DFT results

formula; symmetry; functional; result
tetragonal BaCu2As2; I4/mmm; r2SCAN+rVV10; "unit-cell volume 204.4 Å³; number of formula units Z 2"
Cd2Sn2S3Se; Cm; GGA-PBEsol; "unit-cell volume 380.3 Å³; number of formula units Z 2"
AcAu2; I4/mmm; r²SCAN; "unit-cell volume 157.2 Å³; number of formula units Z 2"
orthorhombic Er2VC2; Pnma; GGA-PBE; unit-cell volume (Z = 4) 322.4 Å³
orthorhombic CSi4; Imm2; GGA-PBEsol; "unit-cell volume 309.0 Å³; number of formula units Z 4"
rhombohedral YTaN2; R-3m; r2SCAN+SOC; "unit-cell volume (hexagonal axes) 145.8 Å³; number of atoms in the cell 12"
orthorhombic TaMn2B4; Immm; r²SCAN; "unit-cell volume 123.6 Å³; number of atoms in the cell 14"
ScAsS3; Pnma; r²SCAN; unit-cell volume (Z = 4) 423.8 Å³
monoclinic TiNbGaC; Pm; r²SCAN; "unit-cell volume 112.0 Å³; number of formula units Z 2; volume per atom 14.00 Å³"
hexagonal LaCo6Ge6; P6/mmm; r²SCAN; "unit-cell volume 181.7 Å³; number of atoms in the cell 13"
MgCd4S5; P3m1; r²SCAN; unit-cell volume (20 atoms) 497.2 Å³
Bi14CrO24; P1; r2SCAN+rVV10; "unit-cell volume 638.0 Å³; number of atoms in the cell 39; volume per atom 16.36 Å³"
trigonal FeWTe2; P3m1; r2SCAN+rVV10; unit-cell volume (Z = 1) 91.52 Å³
hexagonal MoAlB4; P6/mmm; MACE-MPA-0 (machine-learned potential); "unit-cell volume 52.33 Å³; number of atoms in the cell 6"
B2 TaRu; Pm-3m; PET-OMat-S (machine-learned potential); unit-cell volume (2 atoms) 31.89 Å³
monoclinic Sc3Au2Al4; C2/m; SevenNet-0 (machine-learned potential); "unit-cell volume 331.2 Å³; number of atoms in the cell 18"
monoclinic ScSbTe3; P2/m; r2SCAN+D3(BJ)-ATM; "unit-cell volume 317.2 Å³; number of formula units Z 2"
triclinic CrNbO5; P-1; r2SCAN+U+rVV10; "unit-cell volume (56 atoms) 709.5 Å³; volume per atom 12.67 Å³"
tetragonal LuPb2; I4/mmm; r²SCAN; "unit-cell volume 167.6 Å³; number of atoms in the cell 6; volume per atom 27.94 Å³"
tetragonal BaZnSb2; I4/mmm; r²SCAN; unit-cell volume (Z = 4) 485.6 Å³
monoclinic Sm8Sb3O8; C2/m; r²SCAN; unit-cell volume (Z = 2) 771.8 Å³
tetragonal CaCuSi3; I4mm; HSE; unit-cell volume (10 atoms) 170.7 Å³
monoclinic HfPtSSe3; Pm; rVV10; "unit-cell volume 138.4 Å³; number of formula units Z 1; volume per atom 23.07 Å³"
tetragonal Cs2TlNbTe4; I-42d; r2SCAN+rVV10; "unit-cell volume 1465 Å³; number of formula units Z 4; volume per atom 45.77 Å³"